{"formula": "Y3Zr2N4", "sg": "C2/m, no. 12", "xc": "r²SCAN, harmonic, at constant volume", "harmonic heat capacity CV at 298 K (r2SCAN) [J/(mol K)]": 187.2}
{"formula": "Ge3As2P", "sg": "C2/m, no. 12", "xc": "r²SCAN+rVV10, harmonic, at constant volume", "harmonic heat capacity CV at 298 K (r2SCAN) [J/(mol K)]": 136.8}
{"formula": "InAl(BO3)2", "sg": "R-3, no. 148", "xc": "r²SCAN, harmonic, at constant volume", "harmonic heat capacity CV at 298 K (r2SCAN) [J/(mol K)]": 148}
{"formula": "double perovskite Sr2MgOsO6", "xc": "r²SCAN, harmonic, at constant volume", "harmonic heat capacity CV at 298 K (r2SCAN) [J/(mol K)]": 199}